| Crystal | Symmetry | Functional | Splitting of the top two valence bands [eV] |
|---|---|---|---|
| Fr2GaF5 | P4/mmm | r2SCAN | 0.15 |
| monoclinic NbO(PO₄) | P2₁/c | r2SCAN | 0.00 |
| Rb₃Co(CN)₆ | P2₁/c | r2SCAN | 0.00 |
| SrScO(BO₃) | Pnma | r2SCAN | 0.11 |